Computed values

SrLu2O4 (Cmcm)
functional: HSE06
computed smallest valence-to-conduction band separation at the same k-point: 4.81 eV
computed E_g (with SOC): 4.68 eV

LuAg2 (No. 139)
functional: r2SCAN
computed electronic band gap: 0.00 eV

LaNi2SnN (No. 63)
functional: r2SCAN
spectral width of the hyperbolic regime: 0.00 eV
avg. Im ε_inter for λ from 800 to 2500 nm: 30

NaLi2NpS4 (I-4m2)
functional: r2SCAN
energy above the convex hull: 91 meV atom⁻¹
atomization energy per atom: 4.04 eV/atom
density: 4.19 g/cm3
formation energy E_f calculated with spin–orbit coupling (SOC): -1.491 eV/atom

GdTaO3 (No. 4)
functional: HSE06, on the structure from r2SCAN, of the electrons alone, at long wavelengths
optical birefringence from the HSE06 hybrid functional: 0.717
n_HSE06: 2.514

La3RhIr (No. 12)
functional: r2SCAN
second-order elastic constant C44: 22.9 GPa
second-order elastic constant C55: 18.2 GPa
second-order elastic constant C66: 16.1 GPa
second-order elastic constant C15: 2.4 GPa
second-order elastic constant C25: 1.2 GPa
second-order elastic constant C35: -5.2 GPa

Ni3Sn-type La3Al(0001) surface, 13.4 Å film
functional: r2SCAN
E_vac − E_F: 3.15 eV

AgPb4O4Cl (No. 85)
functional: r2SCAN+rVV10 and r2SCAN
average longitudinal optical (LO) phonon energy: 41 meV

Mg4Pt5In (No. 123)
functional: r2SCAN
zz component of the In electric-field-gradient tensor in its principal axis system: -5.39 ×10²¹ V/m²
In-site field-gradient asymmetry parameter: 0.00
size of the In NMR quadrupolar coupling C_Q: 101 MHz
highest In NQR frequency: 16.8 MHz

Ca2ScSbO6 (C2/m)
functional: r2SCAN
Fröhlich coupling constant α for electrons: 2.53
electron polaron stabilization energy: 172 meV
electron polaron mass: 1.1 m_0
Fröhlich electron-phonon coupling parameter for holes: 4.84
polaron binding energy E_p (holes): 345 meV
average longitudinal optical (LO) phonon energy: 66 meV

ordered CdTe0.5Se0.5 (No. 122), Li_{Cd}, in the growth that favours it most
functional: r2SCAN+rVV10 with HSE06 band edges
ΔE_f(q = +1) with the Fermi energy at the VBM: 1.91 eV
ΔE_f(q = 0) with the Fermi energy at the VBM: 1.13 eV
ΔE_f(q = -1) with the Fermi energy at the VBM: 1.18 eV

La2Hf2O7 (110) with a Ti (0001) overlayer
functional: r2SCAN+rVV10
remark: this method failed a lab check: work of separation
separation work: 1.55 J m-2